{"compound": "LiAg2Si", "space_group": "Fm-3m", "method": "DFT (LDA)", "volume of the unit cell (16 atoms) [Å³]": 227.0}
{"compound": "Y2PtSi3", "space_group": "P6/mmm", "method": "DFT-r2SCAN", "volume of the unit cell (Z = 2) [Å³]": 234.0}
{"compound": "B2NP", "space_group": "P3m1", "method": "DFT-r2SCAN", "volume of the unit cell [Å³]": 35.14, "number of formula units Z": 1}
{"compound": "Zr4N5", "space_group": "I4/m", "method": "DFT-PBEsol", "volume of the unit cell (Z = 2) [Å³]": 230.1}
{"compound": "Pd6MgIn", "space_group": "Cmmm", "method": "LAK", "volume of the unit cell [Å³]": 271.1, "number of formula units Z": 2}
{"compound": "L12 YAl3", "space_group": "Pm-3m", "method": "vdW-DF-cx", "volume of the unit cell [Å³]": 75.87, "number of atoms in the cell": 4, "volume per atom [Å³]": 18.97}
{"compound": "AgTeAt", "space_group": "C2/m", "method": "r2SCAN+rVV10", "volume of the unit cell [Å³]": 395.5, "number of formula units Z": 4}
{"compound": "RbZnAuS2", "space_group": "Cmme", "method": "DFT-PBEsol", "volume of the unit cell (Z = 4) [Å³]": 488.0, "volume per atom [Å³]": 24.40}
{"compound": "LaMnSbO6", "space_group": "P312", "method": "r2SCAN+U", "volume of the unit cell [Å³]": 119.1, "number of atoms in the cell": 9, "volume per atom [Å³]": 13.23}
{"compound": "AgMg2GaTe4", "space_group": "Pmn2_1", "method": "r2SCAN+rVV10", "volume of the unit cell [Å³]": 509.3, "number of atoms in the cell": 16}
{"compound": "PdAuSn2", "space_group": "P-3m1", "method": "DFT-PBE", "volume of the unit cell (4 atoms) [Å³]": 88.16}
{"compound": "ZrGeSi2Te6", "space_group": "R3", "method": "optB88-vdW", "volume of the unit cell (hexagonal axes, 30 atoms) [Å³]": 937.2}
{"compound": "Ti4AgZn", "space_group": "P4/mmm", "method": "DFT-PBEsol", "volume of the unit cell [Å³]": 96.88, "number of atoms in the cell": 6}
{"compound": "ZrPdSi", "space_group": "P-62m", "method": "PET-OMat-S (machine-learned potential)", "volume of the unit cell (Z = 3) [Å³]": 150.0, "volume per atom [Å³]": 16.67}
{"compound": "BaPbHf2O6", "space_group": "Amm2", "method": "rSCAN", "volume of the unit cell (Z = 2) [Å³]": 285.2, "volume per atom [Å³]": 14.26}
{"compound": "NaNb4O10", "space_group": "Cmmm", "method": "DFT-r2SCAN", "volume of the unit cell [Å³]": 392.1, "number of formula units Z": 2}
{"compound": "BaMg3Au2", "space_group": "P6/mmm", "method": "DFT-r2SCAN", "volume of the unit cell [Å³]": 439.2, "number of atoms in the cell": 18}
{"compound": "NiGaF5", "space_group": "Immm", "method": "r2SCAN+U", "volume of the unit cell (14 atoms) [Å³]": 171.6}
{"compound": "Ta2WO8", "space_group": "Cmm2", "method": "DFT-r2SCAN", "volume of the unit cell [Å³]": 260.7, "number of formula units Z": 2, "volume per atom [Å³]": 11.85}
{"compound": "TaNi6Cd", "space_group": "P4/mmm", "method": "DFT-PBEsol", "volume of the unit cell [Å³]": 96.62, "number of formula units Z": 1}
{"compound": "Th2S3", "space_group": "Pnma", "method": "DFT-PBE", "volume of the unit cell (20 atoms) [Å³]": 467.6}
{"compound": "SbTe", "space_group": "I4/mmm", "method": "DFT-HSE06", "volume of the unit cell [Å³]": 250.5, "number of formula units Z": 4}
{"compound": "B19 VPt", "space_group": "Pmma", "method": "DFT-r2SCAN", "volume of the unit cell [Å³]": 56.21, "number of atoms in the cell": 4, "volume per atom [Å³]": 14.05}
{"compound": "CsScHf3Zr8N16", "space_group": "R3m", "method": "DFT-r2SCAN", "volume of the unit cell (hexagonal axes, 87 atoms) [Å³]": 1441, "volume per atom [Å³]": 16.56}
{"compound": "Y6Cu11O24", "space_group": "P-1", "method": "DFT-r2SCAN", "volume of the unit cell (Z = 1) [Å³]": 453.1}
{"compound": "Ti2F7", "space_group": "I4/mmm", "method": "r2SCAN+U", "volume of the unit cell (18 atoms) [Å³]": 239.2}
{"compound": "ScFe2Rh5", "space_group": "I4/mmm", "method": "DFT-PBE", "volume of the unit cell [Å³]": 227.0, "number of atoms in the cell": 16, "volume per atom [Å³]": 14.19}
{"compound": "Zn2SnGeO6", "space_group": "R3", "method": "rigid-ion Morse (force field)", "volume of the unit cell (hexagonal axes) [Å³]": 306.4, "number of atoms in the cell": 30}
{"compound": "VPt6Sn", "space_group": "P4/mmm", "method": "DFT-r2SCAN", "volume of the unit cell [Å³]": 124.6, "number of formula units Z": 1, "volume per atom [Å³]": 15.57}
{"compound": "K2CdSiO4", "space_group": "Pca21", "method": "DFT-r2SCAN", "volume of the unit cell [Å³]": 1007, "number of atoms in the cell": 64}
{"compound": "In2Ga3Al3N8", "space_group": "Pm", "method": "DFT-PBEsol", "volume of the unit cell [Å³]": 192.0, "number of atoms in the cell": 16}
{"compound": "Zr2TiWN4", "space_group": "C2/m", "method": "DFT-r2SCAN", "volume of the unit cell (Z = 2) [Å³]": 174.3}